DFT results

[rev-vdW-DF2] Ti2CN (P3m1, trigonal): volume of the conventional unit cell = 117.3 Å³, number of atoms in the cell = 12
[PET-OMat-S (machine-learned potential)] Pd2AuAl3 (P4/mmm): volume of the conventional unit cell = 90.94 Å³, number of atoms in the cell = 6
[r2SCAN meta-GGA] BaGaSn (P63mc, hexagonal): volume of the conventional unit cell (Z = 2) = 191.3 Å³
[r2SCAN+rVV10] RbTlGeOSe2 (C2/m, monoclinic): volume of the conventional unit cell = 664.3 Å³, number of formula units Z = 4